First-principles data

| Formula | Symmetry | Theory | Result |
|---|---|---|---|
| ZrMo3B2C2 | Amm2 | r²SCAN | unit cell volume 176.0 Å³; number of atoms in the cell 16; volume per atom 11.00 Å³ |
| S2Zr | Fd-3m | SevenNet-0 (machine-learned potential) | cell volume V (Z = 16) 1146 Å³ |
| GeLi2O5V | P4/nmm | GGA-PBEsol | volume of the unit cell (18 atoms) 190.8 Å³ |
| AgIn3Sb2Te2 | P-4m2 | GGA-PBEsol | unit cell volume (8 atoms) 271.0 Å³; volume per atom 33.87 Å³ |
| KNa2P | Pmmn | rMS-RPBEl | unit cell volume 240.6 Å³; number of atoms in the cell 8 |
| K5N3O10 | Imm2 | r²SCAN | unit-cell volume (36 atoms) 527.0 Å³ |
| NW2 | P6_3/mmc | LDA | volume of the conventional unit cell (6 atoms) 70.32 Å³ |
| K6Te5 | R3m | GGA-PBE | cell volume (hexagonal axes, Z = 3) 1480 Å³ |
| CrH7Li2 | Imm2 | r²SCAN | volume of the unit cell 136.0 Å³; number of atoms in the cell 20 |
| Sb2SnZn | I-42d | PET-MAD-S 1.6 (machine-learned potential) | unit-cell volume 502.7 Å³; number of formula units Z 4 |
| CsO2Tl | R-3m | MACE-MPA-0+D3(BJ) (machine-learned potential) | unit-cell volume (hexagonal axes) 221.7 Å³; number of formula units Z 3; volume per atom 18.48 Å³ |
| Ag2MgSr | R-3m | BLYP | cell volume (hexagonal axes) 334.0 Å³; number of formula units Z 3 |
| Al4CuPt3Y2 | P-4m2 | r²SCAN | unit cell volume (Z = 1) 180.9 Å³ |
| GeSe4Sn3 | P2/c | r2SCAN+rVV10 | volume of the unit cell 418.2 Å³; number of formula units Z 2 |
| 1T-NbTe2 | P-3m1 | optB88-vdW | cell volume V 83.53 Å³; number of formula units Z 1 |
| CoInMoRh5 | Pmmm | PET-OMat-S (machine-learned potential) | volume of the conventional unit cell (8 atoms) 116.0 Å³; volume per atom 14.49 Å³ |